DFT results

Calculations on As2 Cs1 K2 Rb1 Zn1 (R3m, rhombohedral) with BLYP yield a hole effective mass m$_h$* harmonically averaged over directions of 1.473 m0. Calculations on GaZr3N2 (P63/mmc) with PBEsol yield a ρ$_{ph}$(300 K) along the most conductive axis of 62.12 μΩ-cm, an electrical resistivity anisotropy ratio (max/min) of 1.18, a Ziman resistivity ρ$_e$-ph at T = 77 K of 7.26 μΩ-cm, a phonon-limited temperature coefficient of resistivity α (300 K) of 0.419 % per K, an electron mean free time in the Drude model at 300 K of 8.2 fs and an unscreened plasma energy ħω_p calculated with the PBEsol functional of 2.93 eV.